Calculated properties

We ran r2SCAN+U+rVV10 on KMgNiCl6 in C2 and found that its energy above the convex hull is 107 meV/atom and its ρ is 2.43 g cm⁻³.

We ran r2SCAN+rVV10 on Cs2KPuBr6 in Fm-3m and found that its energy above the convex hull is 36 meV/atom, its cohesive energy Ec is 3.51 eV/atom, its ρ is 4.17 g cm⁻³ and its ΔEf with SOC is -1.989 eV/atom.